Simulation summary

bcc Mo was studied in LDA, where its cell volume (2 atoms) equals 30.08 Å³.
Within r2SCAN, Cu4Dy4K2S9 (C2/m) is found to have a cell volume (Z = 2) of 802.6 Å³.
RbSiTe2 (I4/mcm) was studied in PBEsol, where its cell volume equals 515.6 Å³ and its number of formula units Z equals 4.
Al3Mg3N5 (R-3m) was studied in HSE06, where its cell volume (hexagonal axes, 132 atoms) equals 1480 Å³.